First-principles data

[r2SCAN meta-GGA] Sc₄ZrN₅ in Immm, orthorhombic: ρ(300 K) for 8 nm × 8 nm wire (r2SCAN, SOC-corrected where applicable) = 29.0 μΩ·cm, Drude momentum relaxation time of electrons at 300 K in r2SCAN, with any spin-orbit coupling correction included = 17.2 fs, r2SCAN Ziman electron-phonon resistivity at 77 K, SOC-corrected where applicable = 0.56 μΩ·cm, r²SCAN intraband plasma frequency with spin-orbit coupling correction, if any = 4.23 eV, (1/ρ)(dρ/dT) of the phonon-limited resistivity at 300 K in r2SCAN with any SOC correction = 0.519 % per K, r2SCAN electrical resistivity anisotropy ratio (max/min, including any SOC correction) = 1.61
[r²SCAN+U+rVV10] Mn₅SnO₁₂ in C2/m, monoclinic, at 600 K: κ_ph = 18 W/m-K, lattice thermal conductivity without isotope scattering = 18 W/m-K, phonon thermal conductivity κ_ph in grains of size 100 nm = 14 W/m-K, phononic thermal diffusivity = 5.2 mm²/s, volumetric specific heat at constant volume = 3.46 MJ/(m³ K), anharmonic phonon line width in % of frequency (heat-capacity-weighted average) = 1.6
[r²SCAN+rVV10] C19H15N2P in P-1: electron effective mass along an axis tilted 4 degrees from [101] = 2.5 m_e, electron effective mass at 13° from the normal to the ac plane = 5.2 m_e, electron m* at 23° relative to the a axis = 20 m_e
[mTASK] MgAl2SnAs4 in I-42m: CBM effective mass = 0.37 m_e
[r2SCAN meta-GGA] Bi₄Pd₆O₁₉ in I23, cubic: formation energy = -0.71 eV atom⁻¹
[PBEsol+DMFT at 600 K with no U on the anions and a fixed double counting, paramagnetic] CoPd₆AuSe₄S₄ in P-4, tetragonal, double counting: fixed, bands: pbesol, kelvin: 600: calculated paramagnetic-phase band gap from dynamical mean-field theory = 0.0 eV, m*/m_DFT from DMFT = 1.74, DMFT Sommerfeld coefficient C_el/T per formula unit = 21.7 mJ/(mol K²), largest screened local moment along one axis from paramagnetic DMFT = 1.10 μB, max. local √⟨m_z²⟩ (DMFT) = 1.52 μB
[r²SCAN+rVV10] BHSe in P6₃mc, hexagonal, temperature: 300, grain: 20: lattice thermal conductivity along the c axis at 300 K (BTE, r2SCAN) = 1.82 W/m-K
[r²SCAN+rVV10] hexagonal BN (0001) on a BaAu₂P₄ (011) substrate: ideal work of separation (W_sep) = 0.308 J/m², shortest nearest-neighbor distance across the interface = 3.23 Å, dipole-induced potential shift at the interface = -0.528 eV
[r2SCAN meta-GGA] InGaAl2Sb4 in P-4m2, at 3 GPa: calculated band gap = 0.90 eV
[DFT (PBEsol)] MgRuFeP₂ in I-4m2, tetragonal, Ni(Ru) defect, 1 in 5: energy of substitution = 0.13 eV
[r²SCAN+rVV10] C₄HBr₂NO₂ in P2₁/c, monoclinic: distance between the nearest hydrogen and nitrogen atoms = 1.02 Å, distance between the nearest carbon and oxygen atoms = 1.21 Å, d_NN(C–C) = 1.34 Å, distance between the nearest carbon and bromine atoms = 1.84 Å
[r2SCAN meta-GGA] GaV4O10 in C2/m: crystallographic density D_x = 3.72 g/cm³, decomposition energy ΔE_d (compound minus competing phases) = 192 meV/atom, cohesion energy = 5.65 eV atom⁻¹, total DOS at the Fermi energy = 0.14 per eV per atom
[TASK] InGaMgO4 in Imma: hole effective mass (harmonic mean over directions) = 1.422 m_e
[r2SCAN meta-GGA] Zr₇AlN₂ in Fm-3m, cubic: calculated band gap = 0.00 eV
[r²SCAN + SOC] KAlAs₂O₇ in P-1, triclinic, valence-band holes (remark: The holes are so heavy that they may hop rather than move in bands, which the calculation assumes): highest power factor normalised by the relaxation time at 300 K = 7.6 ×10¹⁰ W/(m K² s), highest power factor normalised by the relaxation time at 600 K = 9.1 ×10¹⁰ W/(m K² s), highest power factor normalised by the relaxation time at 900 K = 9.4 ×10¹⁰ W/(m K² s)
[r2SCAN meta-GGA] strontium lutetium oxide (SrLu₂O₄) in Fd-3m, cubic: energy offset between the first and second valence bands = 0.00 eV
[r²SCAN+rVV10] YAg2Te3 in C2/m: ω_p = 2.19 eV, root mean square (RMS) electron velocity on the Fermi surface = 3.48 ×10⁵ m/s, ρ·λ = 37.1 ×10⁻¹⁶ Ω m², minimum plasma frequency = 1.50 eV, maximum plasma frequency = 3.01 eV, best-axis ρλ = 19.4 ×10⁻¹⁶ Ω m²
[r2SCAN meta-GGA] Y₃Pd₂Ag₃ in P-62m, hexagonal: worst-axis ρ_0λ = 15.9 ×10⁻¹⁶ Ω m²
[r2SCAN meta-GGA] Zr2CoPd in C2/m: worst-axis ρ_0λ = 31.8 ×10⁻¹⁶ Ω m²
[HSEsol] Co₂SnGe₂ in P-3m1, trigonal: frequency of the lowest Γ-point optical mode (negative values denote imaginary frequencies) = 60.37 1/cm
[r2SCAN meta-GGA] Ti₆BAs₂ in P-62m, hexagonal (remark: metallic, and in good metals electrons carry most of the heat): ratio of bulk to shear moduli (K/G) = 1.49, v_l = 7.28 km/s, transverse elastic wave velocity v_t = 4.33 km/s, Debye velocity = 4.80 km/s, Debye temperature θ_D = 582 K, minimum lattice contribution to the thermal conductivity = 1.5 W/m-K
[r²SCAN + SOC] Ba3Sc2S6 in I4/mmm: undoped conductivity σ divided by scattering time τ at 900 K = 0.0014 ×10¹⁸ per Ω m s
[r²SCAN+rVV10] BiBrCl₄ in C2/c, monoclinic: formation energy = -0.81 eV atom⁻¹
[r2SCAN meta-GGA] Sc₃PdAl₃Sn₂ in P-62m, hexagonal: unscreened Drude plasma frequency ħω_p = 3.17 eV, unscreened plasma energy (minimum over polarisation directions) = 2.51 eV, lowest plasmon energy ħω_pl = 14.70 eV, solar absorptance at zero transmittance = 48 %, luminous transmittance of a 10 nm thick film = 24 %, spectral extent of optical hyperbolicity = 0.00 eV